Computed values

At the GFN1-xTB (tight binding) level, rhombohedral MoWS3Se [R3m] (remark: doubtful: it relaxed to a cell whose proportions differ from the given one's by over 8%) shows a conventional cell volume (hexagonal axes) of 315.9 Å³ and a number of formula units Z of 3.

According to SG4, delafossite InCuO2 [R-3m] has a conventional cell volume (hexagonal axes, Z = 3) of 164.3 Å³.

At the r2SCAN level, BaReF6 [R-3m] shows a conventional cell volume (hexagonal axes) of 357.9 Å³ and a number of formula units Z of 3.

According to PBEsol, HfMo2C3 [P-3m1] has a conventional cell volume (6 atoms) of 64.47 Å³.

At the RPBE level, cubic Ru2TiSi [Fm-3m] shows a conventional cell volume of 219.2 Å³ and a number of formula units Z of 4.

At the CHGNet 0.3.0 (machine-learned potential) level, rhombohedral PbZnTe2 [R-3m] shows a conventional cell volume (hexagonal axes) of 353.1 Å³ and a number of formula units Z of 3.

According to r2SCAN, cubic Ir2BeGa [Fm-3m] has a conventional cell volume (Z = 4) of 198.7 Å³.

According to rMS-RPBEl, tetragonal La2Pd4Al3Si [P-4m2] has a conventional cell volume of 193.6 Å³, a number of formula units Z of 1 and a volume per atom of 19.36 Å³.

According to r²SCAN+rVV10, cubic KCuSiTe3 [P213] has a conventional cell volume of 2354 Å³ and a number of atoms in the cell of 72.

At the r2SCAN level, trigonal NaLi2ScS3 [P3m1] shows a conventional cell volume (Z = 1) of 132.5 Å³.

According to r²SCAN+rVV10, monoclinic Cs3Sc3Zr2S10 [Cm] has a conventional cell volume of 996.8 Å³, a number of formula units Z of 2 and a volume per atom of 27.69 Å³.

At the PBEsol level, ScAl2Si2 [P-3m1] shows a conventional cell volume of 90.57 Å³ and a number of formula units Z of 1.

At the PET-MAD-S 1.6 (machine-learned potential) level, trigonal Na3LaAs2 [P-3m1] shows a conventional cell volume of 141.7 Å³, a number of atoms in the cell of 6 and a volume per atom of 23.62 Å³.

At the PET-MAD-S 1.6 (machine-learned potential) level, orthorhombic IrB2 [Pmmn] shows a conventional cell volume (6 atoms) of 56.78 Å³.

According to PBEsol, monoclinic WN [C2/m] has a conventional cell volume of 85.85 Å³, a number of formula units Z of 4 and a volume per atom of 10.73 Å³.

At the r2SCAN level, SmPd2Ge2 [I4/mmm] shows a conventional cell volume (10 atoms) of 185.6 Å³.